| Compound | Method | Result |
|---|---|---|
| P2/c MgWO4(010) on P-4m2 HgCdTe2(100) [zincblende (110)], fit 2 | r2SCAN+rVV10 | work of separation 0.231 J/m²; shortest distance across 3.07 Å; interface dipole 0.252 eV |
| hexagonal BN(0001) on a tetragonal BaS3(100) substrate | r2SCAN+rVV10 | work of separation 0.23 J/m²; shortest distance across 3.24 Å; interface dipole -0.20 eV |
| cubic LaSe(100) on a rhombohedral SrSn2As2(0001) substrate | r2SCAN+rVV10 | work of separation 0.566 J/m²; shortest distance across 3.37 Å; contact potential -1.48 eV |
| orthorhombic BiF3(010) on a PbFCl-type BaHCl(001) substrate | r2SCAN+rVV10 | work of separation 0.448 J/m²; shortest distance across 2.75 Å; interface dipole 0.164 eV |
| Fm-3m TaC(100) on Fm-3m VH2(110) | r2SCAN+rVV10 | work of separation 2.35 J/m²; shortest distance across 2.03 Å; contact potential -0.26 eV |
| Pm-3m SmRh(110) on Pm-3m SrTl(110) | r2SCAN+rVV10 | work of separation 1.60 J/m²; shortest distance across 2.90 Å; contact potential 0.20 eV |
| 2H-AgAlO2(10-10) on a rhombohedral NaScO2(10-11) substrate | r2SCAN+rVV10 | work of separation 0.54 J/m²; shortest distance across 2.19 Å; interface dipole 1.09 eV |
| rhombohedral RbLuS2(0001) on a tetragonal BaHI(001) substrate | r2SCAN+rVV10 | work of separation 0.13 J/m²; shortest distance across 3.85 Å; interface dipole -1.06 eV |
| fcc Ag(111) on a MAX-phase Ti2GaN(0001) substrate | r2SCAN+rVV10 | work of separation 3.67 J/m²; shortest distance across 2.86 Å; contact potential -0.497 eV |
| cubic GaAs(110) on a tetragonal AlGaAs2(100) [zincblende (110)] substrate | r2SCAN+rVV10 | work of separation 1.86 J/m²; shortest distance across 2.45 Å; interface dipole 0.05 eV |
| rhombohedral KErS2(10-14) on an orthorhombic SrCaSn(001) substrate | r2SCAN+rVV10 | work of separation 0.69 J/m²; shortest distance across 2.89 Å; interface dipole -0.18 eV |
| hexagonal Si3N4(0001) on a rhombohedral CdCl2(0001) substrate | r2SCAN+rVV10 | work of separation 0.278 J/m²; shortest distance across 2.95 Å; interface dipole 0.752 eV |